I₂InK (R3̄m, #166) by r2SCAN -> unit cell volume (hexagonal axes) 528.0 Å³, number of formula units Z 3, volume per atom 44.00 Å³
SrCuGaN (P4/nmm) by PBEsol -> unit cell volume (8 atoms) 133.9 Å³
CaCl₂I₂Rb₂ (I4/mmm, #139) by r2SCAN -> volume of the conventional unit cell (Z = 2) 537.7 Å³
AlB2-type B₂Mg (P6/mmm, #191) by LDA -> unit cell volume (Z = 1) 27.70 Å³
Ba2SiGeN4 (I-4) by MACE-MPA-0 (machine-learned potential) -> unit cell volume 246.1 Å³, number of atoms in the cell 16
W2CoNi (Pmm2) by r2SCAN -> unit cell volume 51.65 Å³, number of atoms in the cell 4, volume per atom 12.91 Å³
Fe2Pd9Te (P4/mmm) by r2SCAN -> volume of the conventional unit cell 182.4 Å³, number of atoms in the cell 12
spinel Hf₃N₄ by r²SCANh -> cell volume 737.5 Å³, number of formula units Z 8, volume per atom 13.17 Å³
Ga₂GeO₆Si (P31m, #157) by r2SCAN -> volume of the conventional unit cell 120.3 Å³, number of atoms in the cell 10
Ni₉YZr₂ (R3̄m, #166) by SevenNet-l3i5 (machine-learned potential) -> unit cell volume (hexagonal axes) 495.3 Å³, number of formula units Z 3
CsLi₂NaTe₂ (P4mm, #99) by PET-OMat-S (machine-learned potential) -> unit cell volume 199.4 Å³, number of formula units Z 1
GaN₄Sn₈ (I4/m, #87) by PBEsol -> unit-cell volume (Z = 2) 518.5 Å³, volume per atom 19.94 Å³